First-principles data

Task: estimate the r2SCAN meta-GGA result for Ba2Pt6SnAs (C2/m).
Answer: energy above hull 56 meV/atom, cohesive energy 5.16 eV/atom, states at Fermi level 0.32 per eV per atom, unenhanced Sommerfeld coefficient 7.5 mJ/(mol K²), density 11.83 g/cm³ and formation energy with spin-orbit coupling -0.682 eV/atom

Q: What does r2SCAN+rVV10 give for CeScSb (I4/mmm)?
A: The energy above hull is 0.0 meV/atom, the cohesive energy is 4.75 eV/atom, the states at Fermi level is 0.66 per eV per atom, the unenhanced Sommerfeld coefficient is 4.68 mJ/(mol K²) and the density is 6.09 g/cm³.

Task: estimate the r2SCAN meta-GGA result for MnPt5 (#189).
Answer: energy above hull 101 meV/atom, cohesive energy 5.53 eV/atom, states at Fermi level 1.36 per eV per atom, unenhanced Sommerfeld coefficient 19.32 mJ/(mol K²), density 18.74 g/cm³ and formation energy with spin-orbit coupling -0.245 eV/atom

Task: estimate the r2SCAN meta-GGA result for Y2MnIr3Ge4 (#115).
Answer: energy above hull 43 meV/atom, cohesive energy 5.60 eV/atom, states at Fermi level 0.51 per eV per atom, unenhanced Sommerfeld coefficient 12.1 mJ/(mol K²), density 10.22 g/cm³ and formation energy with spin-orbit coupling -0.755 eV/atom

Q: What does r2SCAN meta-GGA give for V4Cr3Fe (#123)?
A: The energy above hull is 4 meV/atom, the cohesive energy is 4.27 eV/atom, the states at Fermi level is 0.61 per eV per atom, the unenhanced Sommerfeld coefficient is 11.44 mJ/(mol K²) and the density is 6.84 g/cm³.

Task: estimate the r2SCAN meta-GGA result for Mg5PdZn2 (#140).
Answer: energy above hull 67 meV/atom, cohesive energy 2.16 eV/atom, states at Fermi level 0.35 per eV per atom, unenhanced Sommerfeld coefficient 6.56 mJ/(mol K²) and density 4.00 g/cm³

Task: estimate the r2SCAN meta-GGA result for TiIr2Pt (P4/mmm).
Answer: energy above hull 1 meV/atom, cohesive energy 6.99 eV/atom, states at Fermi level 0.35 per eV per atom, unenhanced Sommerfeld coefficient 3.36 mJ/(mol K²), density 18.02 g/cm³ and formation energy with spin-orbit coupling -0.829 eV/atom

Task: estimate the r2SCAN meta-GGA result for YNi4Rh (#65).
Answer: energy above hull 10 meV/atom, cohesive energy 5.03 eV/atom, states at Fermi level 0.84 per eV per atom, unenhanced Sommerfeld coefficient 11.94 mJ/(mol K²) and density 8.46 g/cm³

Task: estimate the r2SCAN meta-GGA result for NaLi4F6 (#63).
Answer: energy above hull 72 meV/atom, cohesive energy 3.93 eV/atom, states at Fermi level 0.46 per eV per atom, unenhanced Sommerfeld coefficient 12.0 mJ/(mol K²) and density 2.72 g/cm³

Q: What does r2SCAN meta-GGA give for Y4RhIn3 (#123)?
A: The energy above hull is 50 meV/atom, the cohesive energy is 4.32 eV/atom, the states at Fermi level is 0.49 per eV per atom, the unenhanced Sommerfeld coefficient is 9.36 mJ/(mol K²) and the density is 6.71 g/cm³.

Q: What does r2SCAN+rVV10 give for GaZr4Se8 (#166)?
A: The energy above hull is 42 meV/atom, the cohesive energy is 5.15 eV/atom, the states at Fermi level is 0.33 per eV per atom, the unenhanced Sommerfeld coefficient is 10.3 mJ/(mol K²) and the density is 5.31 g/cm³.

Task: estimate the r2SCAN meta-GGA result for ScMgZn11 (#12).
Answer: energy above hull 61 meV/atom, cohesive energy 1.82 eV/atom, states at Fermi level 0.20 per eV per atom, unenhanced Sommerfeld coefficient 6.0 mJ/(mol K²) and density 6.62 g/cm³

Task: estimate the r2SCAN+U result for Ca3Mn2AmO8 (#99).
Answer: energy above hull 52 meV/atom, states at Fermi level 0.15 per eV per atom, unenhanced Sommerfeld coefficient 4.9 mJ/(mol K²), density 5.89 g/cm³ and formation energy with spin-orbit coupling -2.815 eV/atom

Q: What does r2SCAN+rVV10 give for K2Sc2Sb2S (#139)?
A: The energy above hull is 0.0 meV/atom, the cohesive energy is 3.95 eV/atom, the states at Fermi level is 0.18 per eV per atom, the unenhanced Sommerfeld coefficient is 2.87 mJ/(mol K²), the density is 3.51 g/cm³ and the formation energy with spin-orbit coupling is -1.243 eV/atom.

Task: estimate the r2SCAN meta-GGA result for ScAgIn (#187).
Answer: energy above hull 21 meV/atom, cohesive energy 3.49 eV/atom, states at Fermi level 0.59 per eV per atom, unenhanced Sommerfeld coefficient 4.20 mJ/(mol K²) and density 7.11 g/cm³

Task: estimate the r2SCAN meta-GGA result for Zr3Fe (#12).
Answer: energy above hull 77 meV/atom, cohesive energy 5.43 eV/atom, states at Fermi level 0.96 per eV per atom, unenhanced Sommerfeld coefficient 9.00 mJ/(mol K²) and density 6.77 g/cm³

Task: estimate the r2SCAN meta-GGA result for Zr5Rh4Cu (P4/mmm).
Answer: energy above hull 67 meV/atom, cohesive energy 6.08 eV/atom, states at Fermi level 0.86 per eV per atom, unenhanced Sommerfeld coefficient 20.3 mJ/(mol K²) and density 8.80 g/cm³

Task: estimate the r2SCAN meta-GGA result for NbPdGa2 (#123).
Answer: energy above hull 90 meV/atom, cohesive energy 4.50 eV/atom, states at Fermi level 0.41 per eV per atom, unenhanced Sommerfeld coefficient 3.92 mJ/(mol K²) and density 9.14 g/cm³

Q: What does r2SCAN meta-GGA give for MnFe (P4/mmm)?
A: The energy above hull is 62 meV/atom, the cohesive energy is 3.89 eV/atom, the states at Fermi level is 0.42 per eV per atom, the unenhanced Sommerfeld coefficient is 1.96 mJ/(mol K²) and the density is 7.25 g/cm³.

Q: What does r2SCAN+rVV10 give for KCuZrTe2Se (#63)?
A: The energy above hull is 5 meV/atom, the cohesive energy is 4.19 eV/atom, the states at Fermi level is 0.02 per eV per atom, the unenhanced Sommerfeld coefficient is 0.30 mJ/(mol K²), the density is 5.47 g/cm³ and the formation energy with spin-orbit coupling is -1.061 eV/atom.

Q: What does r2SCAN meta-GGA give for ScHfGa3 (#63)?
A: The energy above hull is 37 meV/atom, the cohesive energy is 4.36 eV/atom, the states at Fermi level is 0.40 per eV per atom, the unenhanced Sommerfeld coefficient is 4.75 mJ/(mol K²), the density is 8.06 g/cm³ and the formation energy with spin-orbit coupling is -0.580 eV/atom.

Q: What does r2SCAN meta-GGA give for Al8BC5 (#166)?
A: The energy above hull is 59 meV/atom, the cohesive energy is 5.37 eV/atom, the states at Fermi level is 0.22 per eV per atom, the unenhanced Sommerfeld coefficient is 7.4 mJ/(mol K²) and the density is 2.88 g/cm³.

Q: What does r2SCAN meta-GGA give for La4CoRh (#12)?
A: The energy above hull is 62 meV/atom, the cohesive energy is 4.60 eV/atom, the states at Fermi level is 0.92 per eV per atom, the unenhanced Sommerfeld coefficient is 13.02 mJ/(mol K²) and the density is 6.41 g/cm³.

Task: estimate the r2SCAN+rVV10 result for Eu3In2P4 (#58).
Answer: energy above hull 0.0 meV/atom, cohesive energy 4.02 eV/atom, states at Fermi level 0.14 per eV per atom, unenhanced Sommerfeld coefficient 2.97 mJ/(mol K²) and density 6.03 g/cm³
Experimentally, it has a density of 5.836 g/cm³ (orthorhombic, 90 K, calculated from X-ray cell).